Calculations on rhombohedral V2WNb2 [R-3m, rhombohedral] with SevenNet-l3i5 (machine-learned potential) yield a conventional cell volume (hexagonal axes) of 237.0 Å³, a number of formula units Z of 3 and a volume per atom of 15.80 Å³.
Calculations on tetragonal LaIr2B2 [P4/nmm, tetragonal] with r2SCAN meta-GGA yield a volume of the unit cell of 156.0 Å³ and a number of formula units Z of 2.
Calculations on tetragonal MgPt2Sn [I4/mmm, tetragonal] with r2SCAN meta-GGA yield a cell volume V (Z = 2) of 134.5 Å³.
Calculations on W2S3Se [Pmm2] with GFN1-xTB (tight binding) yield a volume of the conventional unit cell of 209.5 Å³ and a number of formula units Z of 2.
Calculations on orthorhombic Ba3CaMg [Cmcm, orthorhombic] with MACE-MPA-0 (machine-learned potential) yield a unit cell volume of 977.7 Å³ and a number of formula units Z of 4.
With DFT (PBEsol), we obtain for cadmoindite (cadmium indium sulfide) a volume of the unit cell (Z = 8) of 1274 Å³ and a volume per atom of 22.75 Å³.
With rev-vdW-DF2, we obtain for tetragonal YSbTe [P4/nmm, tetragonal] a unit cell volume of 167.4 Å³ and a number of formula units Z of 2.
Calculations on monoclinic InGaAl4N5As [Cm, monoclinic] with HSE06 hybrid DFT yield a unit cell volume of 309.3 Å³ and a number of atoms in the cell of 24.
Calculations on trigonal Li2WF6 [P-31c, trigonal] with DFT (PBEsol) yield a unit-cell volume of 201.0 Å³ and a number of formula units Z of 2.
With r2SCAN+rVV10, we obtain for monoclinic ScCrTaO7 [P21, monoclinic] a unit cell volume of 262.0 Å³, a number of atoms in the cell of 20 and a volume per atom of 13.10 Å³.
With PET-MAD-S 1.6 (machine-learned potential), we obtain for orthorhombic W2CSi [Pmc21, orthorhombic] a unit cell volume (Z = 2) of 100.9 Å³.
Calculations on Sc2AlN3 [P-3m1] with DFT-LDA yield a unit-cell volume of 59.59 Å³ and a number of atoms in the cell of 6.
Calculations on orthorhombic Ti4Mn2Si5 [Ibam, orthorhombic] with r2SCAN meta-GGA yield a cell volume of 606.3 Å³ and a number of atoms in the cell of 44.
Calculations on β-AlGaO3 [C2/m, monoclinic] with MACE-MPA-0 (machine-learned potential) yield a unit cell volume (Z = 4) of 207.9 Å³.
Calculations on cubic MnRuCoAl [F-43m, cubic] with mBEEF yield a volume of the unit cell of 195.1 Å³ and a number of formula units Z of 4.
Calculations on orthorhombic ScGaAl2N4 [Pmm2, orthorhombic] with GAM yield a volume of the conventional unit cell of 95.83 Å³ and a number of formula units Z of 1.
Calculations on tetragonal Mg4PdIn [I422, tetragonal] with r2SCAN meta-GGA yield a unit cell volume of 250.8 Å³ and a number of formula units Z of 2.
With r2SCAN+rVV10, we obtain for hexagonal Au3InSb2 [P63/mmc, hexagonal] a cell volume V (12 atoms) of 274.0 Å³.
With r2SCAN+rVV10, we obtain for rhombohedral neptunyl fluoride (NpO2F2) [R-3m, rhombohedral] a unit-cell volume (hexagonal axes, 15 atoms) of 226.8 Å³.
With DFT (PBE), we obtain for tetragonal PtCo2Ni [P4/mmm, tetragonal] a volume of the unit cell (Z = 1) of 48.88 Å³.
Calculations on Mg2PbHg4S7 [R3m] with r2SCAN meta-GGA yield a unit cell volume (hexagonal axes, Z = 3) of 1102 Å³.
Calculations on triclinic Sc4Co [P-1, triclinic] with vdW-DF3-opt1 yield a volume of the unit cell (Z = 1) of 99.33 Å³ and a volume per atom of 19.87 Å³.
With DFT (PBEsol), we obtain for orthorhombic Ba2LaCo3O7 [Pmmm, orthorhombic] a unit-cell volume of 171.4 Å³, a number of atoms in the cell of 13 and a volume per atom of 13.19 Å³.
With DFT (PBEsol), we obtain for hexagonal NaBC [P63/mmc, hexagonal] a volume of the conventional unit cell of 56.75 Å³ and a number of atoms in the cell of 6.